Calculations on CuAg5Sn2 in Pm (-0.5% uniaxial strain along [001]) with PET-OMat-S (machine-learned potential) yield a volume of 18.7 Å³/atom.
With BEEF-vdW, we obtain for MgAg2HfSe4 in I-4 a volume of 28.6 Å³/atom.